{"formula": "Sm3Te4 (Th3P4 type, I-43d, Z = 4, single crystal)", "source": "lab-measured", "cell volume [Å³]": 855.8}